Computed values

MgTaIr2 in I4/mmm | rev-vdW-DF2 | volume of the unit cell (Z = 2) 123.8 Å³ | volume per atom 15.48 Å³
rhombohedral Au3AgZn4 in R-3m, rhombohedral | PET-OMat-S (machine-learned potential) | volume of the unit cell (hexagonal axes, 24 atoms) 388.0 Å³
cubic Pt in Fm-3m, cubic | r2SCAN | volume of the unit cell (4 atoms) 61.64 Å³
monoclinic GdO2 in C2/m, monoclinic | PBEsol+U | volume of the unit cell 159.3 Å³ | number of formula units Z 4
monoclinic HfZrS6 in Pm, monoclinic | r²SCAN+rVV10 | volume of the unit cell (8 atoms) 165.4 Å³
orthorhombic ZrNbO4F in Pmma, orthorhombic | HSE06 | volume of the unit cell 181.9 Å³ | number of atoms in the cell 14
orthorhombic Ba3MgMn6Cu2As6Te2 in Imm2, orthorhombic | HSEsol | volume of the unit cell (40 atoms) 934.8 Å³
orthorhombic CoSnH3 in Cmcm, orthorhombic | PBE+D3(BJ) | volume of the unit cell (20 atoms) 199.8 Å³ | volume per atom 9.989 Å³
In3GaV4O16 in C2 | PET-MAD-S 1.6+D3(BJ) (machine-learned potential) | volume of the unit cell 507.4 Å³ | number of formula units Z 2
tetragonal Cd4SnSe5 in I4/mmm, tetragonal | r2SCAN | volume of the unit cell 475.2 Å³ | number of atoms in the cell 20
RbCOF3 in P21/c | r2SCAN | volume of the unit cell (24 atoms) 371.8 Å³
tetragonal MoMn2Al5 in I4/mmm, tetragonal | r2SCAN (remark: doubtful) | volume of the unit cell 226.1 Å³ | number of atoms in the cell 16
scheelite-type CaWO4 | PET-OMat-S+D3(BJ) (machine-learned potential) | volume of the unit cell 316.2 Å³ | number of formula units Z 4
tetragonal GaZrSe in P4/nmm, tetragonal | r²SCAN+rVV10 | volume of the unit cell 115.1 Å³ | number of formula units Z 2
cubic Co7Cu in Fm-3m, cubic | LDA | volume of the unit cell (32 atoms) 324.4 Å³
tetragonal MgLi2SnTe4 in I-4, tetragonal | HSE06 | volume of the unit cell (Z = 2) 526.4 Å³
NaTlSn2Se4 in P2/m | r²SCAN+rVV10 | volume of the unit cell (Z = 1) 208.0 Å³
beta-MgH2 in Pa-3, cubic | LAK | volume of the unit cell 109.8 Å³ | number of formula units Z 4
tetragonal BaCrO2 in P4/mmm, tetragonal | PET-OMat-S (machine-learned potential) | volume of the unit cell 65.48 Å³ | number of atoms in the cell 4
MoNb2S6 in R-3 | rVV10 | volume of the unit cell (hexagonal axes) 521.6 Å³ | number of formula units Z 3
orthorhombic Ba2HgF6 in Cmce, orthorhombic | r2SCAN | volume of the unit cell (Z = 4) 646.2 Å³ | volume per atom 17.95 Å³
monoclinic In2GaAl2BAs6 in Cm, monoclinic | PET-OMAD-S (machine-learned potential) | volume of the unit cell (Z = 2) 544.5 Å³
trigonal K2AlF6 in P-3m1, trigonal | PET-MAD-S 1.6 (machine-learned potential) | volume of the unit cell 123.0 Å³ | number of atoms in the cell 9 | volume per atom 13.67 Å³
C15 LuFe2 | PET-OMat (a learned potential that was trained on PBE), at its own relaxed structure and not DFT's | volume of the unit cell (24 atoms) 362.6 Å³